Q: What does rev-vdW-DF2 give for Te2Se [P-3m1]?
A: The volume of the unit cell is 86.45 Å³ and the number of atoms in the cell is 3.

Q: What does mBEEF give for TiPtAl2 [P4/mmm]?
A: The unit cell volume is 59.12 Å³ and the number of formula units Z is 1.

Q: What does r2SCAN give for Rh4Ga3Ge [P4/mmm]?
A: The cell volume V is 109.7 Å³, the number of atoms in the cell is 8 and the volume per atom is 13.71 Å³.

Q: What does HSE06 give for AgMgFeF6 [P-31c]?
A: The unit-cell volume (Z = 2) is 254.7 Å³.

Q: What does r2SCAN give for Sn2GeN [P63/mmc]?
A: The unit-cell volume (8 atoms) is 150.1 Å³ and the volume per atom is 18.77 Å³.

Task: estimate the SevenNet-l3i5+D3(BJ) (machine-learned potential) result for MgZn5STe4Se [Pm].
Answer: cell volume V (12 atoms) 316.9 Å³

Task: estimate the PET-MAD-S 1.6 (machine-learned potential) result for Ru2Al3 [I4/mmm].
Answer: volume of the unit cell (Z = 2) 135.7 Å³

Task: estimate the r2SCAN result for InGaS3 [P61].
Answer: volume of the conventional unit cell (Z = 6) 716.5 Å³

Task: estimate the HISS result for ordered PdSi0.5Ge2.5P2 [P1].
Answer: conventional cell volume 216.4 Å³, number of atoms in the cell 12 and volume per atom 18.03 Å³

Task: estimate the r2SCAN result for LaCoHf2N4 [P-3m1].
Answer: unit cell volume (Z = 1) 112.4 Å³

Q: What does HSE06 give for YHf3N4 [P63/mmc]?
A: The unit cell volume (16 atoms) is 194.7 Å³.

Q: What does LDA give for Si5C3Ge2 [Imm2]?
A: The conventional cell volume is 283.8 Å³, the number of atoms in the cell is 20 and the volume per atom is 14.19 Å³.

Q: What does PBE give for HoNiO3 [Pnma]?
A: The unit cell volume (20 atoms) is 213.4 Å³.

Task: estimate the PBEsol result for PdNiGe2 [P21/m].
Answer: unit cell volume (8 atoms) 116.1 Å³ and volume per atom 14.51 Å³

Task: estimate the PBE result for C15 CaPt2 [Fd-3m].
Answer: cell volume V (Z = 8) 458.2 Å³

Q: What does PBEsol give for ordered Ge0.25Si0.75 [Cm]?
A: The unit-cell volume (24 atoms) is 498.4 Å³ and the volume per atom is 20.77 Å³.

Q: What does r2SCAN give for SrFe4Sb12 [Im-3]?
A: The unit cell volume (34 atoms) is 785.1 Å³.

Task: estimate the GFN1-xTB (tight binding) result for YGa3N4 [Pc].
Answer: unit-cell volume 188.7 Å³ and number of formula units Z 2

Q: What does SCAN+rVV10 give for Zr3Ga [Pmmn]?
A: The unit cell volume (Z = 2) is 164.4 Å³ and the volume per atom is 20.55 Å³.

Task: estimate the optB88-vdW result for Zn4SeTe2S [Cm].
Answer: unit cell volume 402.7 Å³, number of formula units Z 2 and volume per atom 25.17 Å³

Task: estimate the PBEsol result for NiAu2Ag3Pd6In3 [Cm].
Answer: cell volume 490.9 Å³, number of atoms in the cell 30 and volume per atom 16.36 Å³

Q: What does r2SCAN give for BeZn2SSe2 [P3m1]?
A: The volume of the conventional unit cell (6 atoms) is 119.6 Å³.

Q: What does LDA give for Sc2AlC MAX phase?
A: The conventional cell volume (Z = 2) is 133.6 Å³ and the volume per atom is 16.70 Å³.

Task: estimate the HSE06 result for CsRbK2ZnAs2 [R3m].
Answer: unit cell volume (hexagonal axes) 860.4 Å³ and number of formula units Z 3